With r2SCAN+rVV10, we obtain for PaNaRbBr6 (P-31c, trigonal) a distance between the nearest protactinium and bromine atoms of 2.81 Å, a distance between the nearest sodium and bromine atoms of 2.94 Å and a distance between the nearest rubidium and bromine atoms of 3.36 Å.
Calculations on Fe2MoB (Cmcm, orthorhombic) with r2SCAN yield a distance between the nearest iron and boron atoms of 2.13 Å and a distance between the nearest molybdenum and boron atoms of 2.35 Å.
With r2SCAN, we obtain for ZnAu5Sc6 (Cmmm, orthorhombic) a distance between the nearest scandium and gold atoms of 2.76 Å and a distance between the nearest scandium and zinc atoms of 2.93 Å.
Calculations on Tl2SiSeS2 (P-1, triclinic) with r2SCAN+rVV10 yield a distance between the nearest silicon and sulfur atoms of 2.08 Å, a distance between the nearest silicon and selenium atoms of 2.23 Å and a distance between the nearest thallium and sulfur atoms of 2.99 Å.
Calculations on ZnCoP2O7 (P21/c) with r2SCAN+U yield a distance between the nearest phosphorus and oxygen atoms of 1.50 Å, a distance between the nearest zinc and oxygen atoms of 1.95 Å and a distance between the nearest cobalt and oxygen atoms of 2.06 Å.
With r2SCAN+rVV10, we obtain for Mg4Se3S (Pmn21) a distance between the nearest magnesium and sulfur atoms of 2.45 Å and a distance between the nearest magnesium and selenium atoms of 2.56 Å.
With r2SCAN, we obtain for RbTl4F5 (I4/m) a distance between the nearest thallium and fluorine atoms of 2.72 Å and a distance between the nearest rubidium and fluorine atoms of 2.79 Å.
Calculations on In5Pt3Y2 (Cmc2_1, orthorhombic) with r2SCAN yield a distance between the nearest platinum and indium atoms of 2.72 Å and a distance between the nearest yttrium and platinum atoms of 2.90 Å.
With r2SCAN, we obtain for Ru5TaHf2B2 (P4/mbm, tetragonal) a distance between the nearest ruthenium and boron atoms of 2.21 Å, a distance between the nearest tantalum and ruthenium atoms of 2.65 Å and a distance between the nearest hafnium and boron atoms of 2.70 Å.
Calculations on Sr2As6O11 (P1) with r2SCAN yield a distance between the nearest arsenic and oxygen atoms of 1.67 Å and a distance between the nearest strontium and oxygen atoms of 2.51 Å.
Calculations on V2GaO4 (I4_1/amd, tetragonal) with r2SCAN+U yield a distance between the nearest gallium and oxygen atoms of 1.86 Å and a distance between the nearest vanadium and oxygen atoms of 2.06 Å.
Calculations on Al12GaMg16 (I-43m, cubic) with r2SCAN yield a minimum Al–Al interatomic distance of 2.70 Å, a distance between the nearest magnesium and aluminum atoms of 2.89 Å and a distance between the nearest magnesium and gallium atoms of 3.01 Å.